Calculated properties

| Formula | Symmetry | Case | Theory | E<sub>strained</sub> − E<sub>unstrained</sub> [meV/atom] | ⟨σ<sub>∥</sub>⟩ (tension positive) [GPa] |
|---|---|---|---|---|---|
| Cd<sub>5</sub>ZnSSe<sub>5</sub> | R3 | biaxial ε<sub>∥</sub> = -0.5%, (0001) plane | r²SCAN+rVV10 | 0.380 | -0.459 |